Calculated properties

SnGe9Si2 [Cm] / AM05 / calculated E_gap (HOMO-LUMO): 0.112 eV
SrCaPd2O6 [Amm2], -0.8% strain applied along the [010] axis / MACE-MPA-0 (machine-learned potential) / elastic strain energy: 0.512 meV atom⁻¹ / σ_uniaxial (tensile > 0): -1.679 GPa
Sr2AlNbO6 [Fm-3m], Sr vacancy / r2SCAN with HSE06 band edges (remark: further charges may be stable) / full width at half maximum of the emission band at 300 K for electron capture at charge -1: 0.71 eV
AlVO4 [C2/m], interstitial V / DFT-HSE06 (remark: further charges may be stable) / ε(+/0) − Ev: 2.90 eV / Ec − ε(+/0): 0.97 eV
RuCo2PtAl4 [Cmmm], neutral Al_Ru defect, relative to the pure elements, supercell of 32 atoms / DFT-HSE06 (remark: doubtful: it includes the strain energy of another functional's geometry) / formation enthalpy: 0.43 eV
Ni(NO3)2 [Pmn21] / r2SCAN+U / heat of formation: -0.57 eV atom⁻¹ [lab value: Ni(NO3)2 (phase not stated): formation enthalpy = -102.2 kcal/mol (298 K)]
FeSe2O5 [Pbcn] / r2SCAN+U / minimum Se–O interatomic distance: 1.67 Å / minimum Fe–O interatomic distance: 2.12 Å
Ti3SnO7 [P21/m] / r2SCAN + SOC / relaxation-time-normalized electrical conductivity of the undoped crystal along its most conductive axis at 900 K: 0.0011 ×10¹⁸ per Ω m s / undoped σ/τ along the second-best conducting axis at 900 K: 0.00015 ×10¹⁸ per Ω m s / σ3/τ (undoped, 900 K): 4.4e-05 ×10¹⁸ per Ω m s
CaMgSn2S4 [R3m] / r2SCAN+rVV10 / heat of formation: -1.21 eV atom⁻¹
Pm-3m FeCo(110) on Amm2 BaTiO3(010) / r2SCAN+rVV10 (remark: this method failed a lab check: work of separation) / work per unit area to separate the interface into two free surfaces: 1.56 J/m^2
SnF3 [Fm-3m] / DFT-r2SCAN / strongest infrared line wavenumber: 485 cm⁻¹ / infrared intensity IIR of the strongest IR-active phonon: 1138 km/mol / total integrated IR intensity: 1474 km/mol / ωLO,max: 583 cm⁻¹
Li2NiW2O8 [P-1] / r2SCAN+U / EFG tensor eigenvalue Vzz for Li: -0.06 ×10²¹ V/m² / ηQ(Li): 0.88 / magnitude of the Li quadrupole coupling constant: 0.058 MHz / highest nuclear quadrupole resonance frequency of lithium: 0.033 MHz / EFG tensor eigenvalue Vzz for Ni: 2.49 ×10²¹ V/m² / ηQ(Ni): 0.82
Sr5OSe4 [I4] / r2SCAN+rVV10 / mean atoms-in-molecules (AIM) charge on Sr: 1.50 e / mean atoms-in-molecules (AIM) charge on O: -1.54 e / mean atoms-in-molecules (AIM) charge on Se: -1.49 e
MnGa2O4 [C2/m], (110) face, film thickness 14.3 Å / DFT (LDA) (remark: not the ground state) / maximum site-projected spin moment: 4.757 μ_B
HfZrMoO6 [Cm] / DFT-PBEsol / net magnetization: 0.22 μB/atom
RbMnCr2O8 [P-1] / r2SCAN+U / ⟨V_Bader⟩(Rb): 26.2 Å³ / ⟨V_Bader⟩(Mn): 7.7 Å³ / ⟨V_Bader⟩(Cr): 7.3 Å³ / ⟨V_Bader⟩(O): 16.5 Å³
tetragonal Heusler Rh2FeSb / DFT-r2SCAN / calculated electronic band gap Eg with SOC included: 0.00 eV
Fe3SnV2(PO4)6 [P1] / DFT-HSE06 / highest Fe on-site moment magnitude within atom-centered spheres: 4.03 μ_B / highest V on-site moment magnitude within atom-centered spheres: 2.22 μ_B
Zr2InN [Cmcm] / DFT-r2SCAN / interband ε2 at 0.5 eV: 44 / interband ε2 at 0.75 eV: 45 / interband ε2 at 1 eV: 31 / interband ε2 at 1.25 eV: 27 / interband ε2 at 1.5 eV: 25 / interband ε2 at 2 eV: 15
SnVO(PO4) [P-1], temp. 600 K / r2SCAN+U / κL,a: 1.6 W m⁻¹ K⁻¹ / LTC along the b-axis: 1.6 W m⁻¹ K⁻¹ / κL,c: 1.4 W m⁻¹ K⁻¹
Y4Ga2O9 [Pbcn] / DFT-r2SCAN / hole effective mass along the a axis: 1.1 mₑ / hole effective mass along b: 7.6 mₑ / effective mass of holes in the c direction: 48 mₑ
Sr4RhBr3 [P2/c] / r2SCAN+rVV10 / heat of formation: -1.40 eV atom⁻¹
Cs3ReCl8 [P63mc] / r2SCAN+rVV10 / EFG tensor eigenvalue Vzz for Cs: -10.1 ×10²¹ V/m² / ηQ(Cs): 0.25 / magnitude of the Cs quadrupole coupling constant: 0.839 MHz / highest nuclear quadrupole resonance frequency of cesium: 0.179 MHz / EFG tensor eigenvalue Vzz for Re: 20.3 ×10²¹ V/m² / ηQ(Re): 0.00
Hf3Co4Si4 [Immm] / DFT-r2SCAN / atomic volume: 13.7 Å3/atom